1. C13H11CuN3O6 (P-1): r²SCAN+rVV10 shifted to the HSE06 gap energy at which direct absorption first reaches 1 per micrometre 3.94 eV, computed absorption edge offset above E<sub>g</sub> 0.29 eV, energy at which direct absorption first reaches 10 per micrometre 4.63 eV, α at 589 nm (direct transitions only) 0.00 per μm, ideal solar cell efficiency for a 0.5 μm thick absorber with direct absorption only 0.2 %
2. rhombohedral lead phosphate: r²SCAN shifted to the HSE06 gap + SOC energy at which direct absorption first reaches 1 per micrometre 4.30 eV, computed absorption edge offset above E<sub>g</sub> 0.19 eV, energy at which direct absorption first reaches 10 per micrometre 5.02 eV, α at 589 nm (direct transitions only) 0.00 per μm, ideal solar cell efficiency for a 0.5 μm thick absorber with direct absorption only 0.0 %
3. PbV<sub>2</sub>(P<sub>2</sub>O<sub>7</sub>)<sub>2</sub> (P-1, No. 2): r²SCAN+U shifted to the HSE06 gap energy at which direct absorption first reaches 1 per micrometre 3.30 eV, computed absorption edge offset above E<sub>g</sub> 0.12 eV, energy at which direct absorption first reaches 10 per micrometre 5.39 eV, α at 589 nm (direct transitions only) 0.00 per μm, ideal solar cell efficiency for a 0.5 μm thick absorber with direct absorption only 1.7 %
4. CsIn<sub>2</sub>CrF<sub>6</sub> (Pnnm, No. 58): r²SCAN+U shifted to the HSE06 gap energy at which direct absorption first reaches 1 per micrometre 3.91 eV, computed absorption edge offset above E<sub>g</sub> 0.17 eV, energy at which direct absorption first reaches 10 per micrometre 4.77 eV, α at 589 nm (direct transitions only) 0.00 per μm, ideal solar cell efficiency for a 0.5 μm thick absorber with direct absorption only 0.1 %
5. Cs3MgMn2Cl9 (R3m): r²SCAN+U+rVV10 shifted to the HSE06 gap energy at which direct absorption first reaches 1 per micrometre 5.41 eV, computed absorption edge offset above E<sub>g</sub> 0.03 eV, energy at which direct absorption first reaches 10 per micrometre 6.63 eV, α at 589 nm (direct transitions only) 0.00 per μm, ideal solar cell efficiency for a 0.5 μm thick absorber with direct absorption only 0.0 %
6. calcium thiogallate (CaGa<sub>2</sub>S<sub>4</sub>) (Cccm, No. 66): r²SCAN shifted to the HSE06 gap energy at which direct absorption first reaches 1 per micrometre 4.51 eV, computed absorption edge offset above E<sub>g</sub> 0.72 eV, energy at which direct absorption first reaches 10 per micrometre 4.71 eV, α at 589 nm (direct transitions only) 0.00 per μm, ideal solar cell efficiency for a 0.5 μm thick absorber with direct absorption only 0.0 %
7. Ba<sub>6</sub>Zn<sub>7</sub>F<sub>26</sub> (C2/m, No. 12): r²SCAN shifted to the HSE06 gap energy at which direct absorption first reaches 1 per micrometre 8.15 eV, computed absorption edge offset above E<sub>g</sub> 1.17 eV, energy at which direct absorption first reaches 10 per micrometre 8.81 eV, α at 589 nm (direct transitions only) 0.00 per μm, ideal solar cell efficiency for a 0.5 μm thick absorber with direct absorption only 0.0 %
8. BaSrY<sub>4</sub>Cu<sub>2</sub>O<sub>10</sub> (Pmc2<sub>1</sub>, No. 26): r²SCAN shifted to the HSE06 gap energy at which direct absorption first reaches 1 per micrometre 3.82 eV, computed absorption edge offset above E<sub>g</sub> 0.00 eV, energy at which direct absorption first reaches 10 per micrometre 3.87 eV, α at 589 nm (direct transitions only) 0.00 per μm, ideal solar cell efficiency for a 0.5 μm thick absorber with direct absorption only 0.2 %
9. NaGdTiO<sub>4</sub> (Pbcm, No. 57): r²SCAN shifted to the HSE06 gap energy at which direct absorption first reaches 1 per micrometre 4.30 eV, computed absorption edge offset above E<sub>g</sub> 0.08 eV, energy at which direct absorption first reaches 10 per micrometre 5.62 eV, α at 589 nm (direct transitions only) 0.00 per μm, ideal solar cell efficiency for a 0.5 μm thick absorber with direct absorption only 0.0 %
10. C<sub>3</sub>H<sub>8</sub>N<sub>4</sub>O<sub>2</sub>S (P2<sub>1</sub>/c, No. 14): r²SCAN+rVV10 shifted to the HSE06 gap energy at which direct absorption first reaches 1 per micrometre 4.43 eV, computed absorption edge offset above E<sub>g</sub> 0.07 eV, energy at which direct absorption first reaches 10 per micrometre 4.55 eV, α at 589 nm (direct transitions only) 0.00 per μm, ideal solar cell efficiency for a 0.5 μm thick absorber with direct absorption only 0.0 %
11. RbPaV2O8 (P-3m1): r²SCAN shifted to the HSE06 gap energy at which direct absorption first reaches 1 per micrometre 4.78 eV, computed absorption edge offset above E<sub>g</sub> 0.07 eV, energy at which direct absorption first reaches 10 per micrometre 4.84 eV, α at 589 nm (direct transitions only) 0.00 per μm, ideal solar cell efficiency for a 0.5 μm thick absorber with direct absorption only 0.0 %
12. 2H-strontium nickelate: r²SCAN+U shifted to the HSE06 gap energy at which direct absorption first reaches 1 per micrometre 3.44 eV, computed absorption edge offset above E<sub>g</sub> 0.41 eV, energy at which direct absorption first reaches 10 per micrometre 3.66 eV, α at 589 nm (direct transitions only) 0.00 per μm, ideal solar cell efficiency for a 0.5 μm thick absorber with direct absorption only 1.4 %
13. TlPmGeBr<sub>6</sub> (P312, No. 149): r²SCAN+rVV10 shifted to the HSE06 gap (remark: 4f levels left out) energy at which direct absorption first reaches 1 per micrometre 4.19 eV, computed absorption edge offset above E<sub>g</sub> 0.33 eV, energy at which direct absorption first reaches 10 per micrometre 4.20 eV, α at 589 nm (direct transitions only) 0.00 per μm, ideal solar cell efficiency for a 0.5 μm thick absorber with direct absorption only 0.0 %
14. inverse spinel zinc orthostannate (P4<sub>1</sub>22, No. 91): r²SCAN shifted to the HSE06 gap energy at which direct absorption first reaches 1 per micrometre 3.89 eV, computed absorption edge offset above E<sub>g</sub> 0.63 eV, energy at which direct absorption first reaches 10 per micrometre 4.48 eV, α at 589 nm (direct transitions only) 0.00 per μm, ideal solar cell efficiency for a 0.5 μm thick absorber with direct absorption only 0.6 %
15. CsC4O3N2H4I (P-1): r²SCAN shifted to the HSE06 gap energy at which direct absorption first reaches 1 per micrometre 3.96 eV, computed absorption edge offset above E<sub>g</sub> 0.12 eV, energy at which direct absorption first reaches 10 per micrometre 6.12 eV, α at 589 nm (direct transitions only) 0.00 per μm, ideal solar cell efficiency for a 0.5 μm thick absorber with direct absorption only 0.1 %
16. LaTeO<sub>4</sub>Cl (C2/m, No. 12): r²SCAN shifted to the HSE06 gap energy at which direct absorption first reaches 1 per micrometre 3.88 eV, computed absorption edge offset above E<sub>g</sub> 0.14 eV, energy at which direct absorption first reaches 10 per micrometre 4.64 eV, α at 589 nm (direct transitions only) 0.00 per μm, ideal solar cell efficiency for a 0.5 μm thick absorber with direct absorption only 0.2 %
17. Bi(CO<sub>3</sub>)F (P-62m, No. 189): r²SCAN shifted to the HSE06 gap + SOC energy at which direct absorption first reaches 1 per micrometre 4.32 eV, computed absorption edge offset above E<sub>g</sub> 0.24 eV, energy at which direct absorption first reaches 10 per micrometre 4.64 eV, α at 589 nm (direct transitions only) 0.00 per μm, ideal solar cell efficiency for a 0.5 μm thick absorber with direct absorption only 0.0 %
18. KAl(SeO<sub>4</sub>)<sub>2</sub> (P-3, No. 147): r²SCAN shifted to the HSE06 gap energy at which direct absorption first reaches 1 per micrometre 6.49 eV, computed absorption edge offset above E<sub>g</sub> 0.65 eV, energy at which direct absorption first reaches 10 per micrometre 6.87 eV, α at 589 nm (direct transitions only) 0.00 per μm, ideal solar cell efficiency for a 0.5 μm thick absorber with direct absorption only 0.0 %
19. molybdenum trioxide-II: r²SCAN+rVV10 shifted to the HSE06 gap energy at which direct absorption first reaches 1 per micrometre 4.23 eV, computed absorption edge offset above E<sub>g</sub> 0.94 eV, energy at which direct absorption first reaches 10 per micrometre 4.43 eV, α at 589 nm (direct transitions only) 0.00 per μm, ideal solar cell efficiency for a 0.5 μm thick absorber with direct absorption only 0.0 %
20. delafossite LuAgO<sub>2</sub>: r²SCAN shifted to the HSE06 gap energy at which direct absorption first reaches 1 per micrometre 4.40 eV, computed absorption edge offset above E<sub>g</sub> 0.90 eV, energy at which direct absorption first reaches 10 per micrometre 4.62 eV, α at 589 nm (direct transitions only) 0.00 per μm, ideal solar cell efficiency for a 0.5 μm thick absorber with direct absorption only 0.0 %
21. BaEr<sub>2</sub>CoO<sub>5</sub> (Immm, No. 71): r²SCAN+U shifted to the HSE06 gap (remark: 4f levels left out) energy at which direct absorption first reaches 1 per micrometre 3.90 eV, computed absorption edge offset above E<sub>g</sub> 0.67 eV, energy at which direct absorption first reaches 10 per micrometre 5.23 eV, α at 589 nm (direct transitions only) 0.00 per μm, ideal solar cell efficiency for a 0.5 μm thick absorber with direct absorption only 0.2 %
22. Na<sub>3</sub>LiTeO<sub>5</sub> (P-1, No. 2): r²SCAN shifted to the HSE06 gap energy at which direct absorption first reaches 1 per micrometre 4.71 eV, computed absorption edge offset above E<sub>g</sub> 0.41 eV, energy at which direct absorption first reaches 10 per micrometre 5.44 eV, α at 589 nm (direct transitions only) 0.00 per μm, ideal solar cell efficiency for a 0.5 μm thick absorber with direct absorption only 0.0 %
23. Dy<sub>2</sub>S<sub>2</sub>ICl (Pmm2, No. 25): r²SCAN+rVV10 shifted to the HSE06 gap (remark: 4f levels left out) energy at which direct absorption first reaches 1 per micrometre 3.75 eV, computed absorption edge offset above E<sub>g</sub> 0.20 eV, energy at which direct absorption first reaches 10 per micrometre 4.10 eV, α at 589 nm (direct transitions only) 0.00 per μm, ideal solar cell efficiency for a 0.5 μm thick absorber with direct absorption only 0.6 %
24. cesium triborate (CsB<sub>3</sub>O<sub>5</sub>) (P2<sub>1</sub>2<sub>1</sub>2<sub>1</sub>, No. 19): r²SCAN shifted to the HSE06 gap energy at which direct absorption first reaches 1 per micrometre 7.82 eV, computed absorption edge offset above E<sub>g</sub> 0.60 eV, energy at which direct absorption first reaches 10 per micrometre 8.48 eV, α at 589 nm (direct transitions only) 0.00 per μm, ideal solar cell efficiency for a 0.5 μm thick absorber with direct absorption only 0.0 %
25. SmTbO<sub>2</sub>Se (P3m1, No. 156): r²SCAN shifted to the HSE06 gap (remark: 4f levels left out) energy at which direct absorption first reaches 1 per micrometre 4.10 eV, computed absorption edge offset above E<sub>g</sub> 0.97 eV, energy at which direct absorption first reaches 10 per micrometre 4.73 eV, α at 589 nm (direct transitions only) 0.00 per μm, ideal solar cell efficiency for a 0.5 μm thick absorber with direct absorption only 0.1 %
26. TlZn<sub>2</sub>F<sub>5</sub> (Cmcm, No. 63): r²SCAN shifted to the HSE06 gap energy at which direct absorption first reaches 1 per micrometre 5.30 eV, computed absorption edge offset above E<sub>g</sub> 0.76 eV, energy at which direct absorption first reaches 10 per micrometre 5.38 eV, α at 589 nm (direct transitions only) 0.00 per μm, ideal solar cell efficiency for a 0.5 μm thick absorber with direct absorption only 0.0 %
27. Zn3(OH)2F4 (Pnnm): r²SCAN shifted to the HSE06 gap energy at which direct absorption first reaches 1 per micrometre 6.18 eV, computed absorption edge offset above E<sub>g</sub> 0.78 eV, energy at which direct absorption first reaches 10 per micrometre 7.42 eV, α at 589 nm (direct transitions only) 0.00 per μm, ideal solar cell efficiency for a 0.5 μm thick absorber with direct absorption only 0.0 %
28. Gd(IO3)3 (P21/c): r²SCAN shifted to the HSE06 gap energy at which direct absorption first reaches 1 per micrometre 5.06 eV, computed absorption edge offset above E<sub>g</sub> 0.07 eV, energy at which direct absorption first reaches 10 per micrometre 5.21 eV, α at 589 nm (direct transitions only) 0.00 per μm, ideal solar cell efficiency for a 0.5 μm thick absorber with direct absorption only 0.0 %
29. CsCd<sub>3</sub>Br<sub>7</sub> (C2/m, No. 12): r²SCAN+rVV10 shifted to the HSE06 gap energy at which direct absorption first reaches 1 per micrometre 3.26 eV, computed absorption edge offset above E<sub>g</sub> 0.24 eV, energy at which direct absorption first reaches 10 per micrometre 4.13 eV, α at 589 nm (direct transitions only) 0.00 per μm, ideal solar cell efficiency for a 0.5 μm thick absorber with direct absorption only 2.5 %
30. Fr<sub>2</sub>CaH<sub>4</sub> (I4/mmm, No. 139): r²SCAN shifted to the HSE06 gap energy at which direct absorption first reaches 1 per micrometre 3.72 eV, computed absorption edge offset above E<sub>g</sub> 0.03 eV, energy at which direct absorption first reaches 10 per micrometre 4.51 eV, α at 589 nm (direct transitions only) 0.00 per μm, ideal solar cell efficiency for a 0.5 μm thick absorber with direct absorption only 0.5 %
31. PbHF<sub>3</sub> (P2<sub>1</sub>/m, No. 11): r²SCAN shifted to the HSE06 gap + SOC energy at which direct absorption first reaches 1 per micrometre 5.76 eV, computed absorption edge offset above E<sub>g</sub> 0.37 eV, energy at which direct absorption first reaches 10 per micrometre 5.99 eV, α at 589 nm (direct transitions only) 0.00 per μm, ideal solar cell efficiency for a 0.5 μm thick absorber with direct absorption only 0.0 %
32. Cs<sub>2</sub>EuCl<sub>4</sub> (I4/mmm, No. 139): r²SCAN+rVV10 shifted to the HSE06 gap energy at which direct absorption first reaches 1 per micrometre 2.97 eV, computed absorption edge offset above E<sub>g</sub> 0.05 eV, energy at which direct absorption first reaches 10 per micrometre 3.81 eV, α at 589 nm (direct transitions only) 0.00 per μm, ideal solar cell efficiency for a 0.5 μm thick absorber with direct absorption only 4.7 %